DFT results

Crystal	Functional	Remark	Longitudinal speed of sound [km/s]	Transverse speed of sound [km/s]
amorphous AlBSiBaOxNy (Al:B:Si:Ba = 43:31:18:8, O:N = 66:34)	r2SCAN+rVV10	a learned potential made the glass	6.95	3.84
amorphous Si76B24 oxynitride with 5% N	r2SCAN+rVV10	a learned potential made the glass	5.61	3.28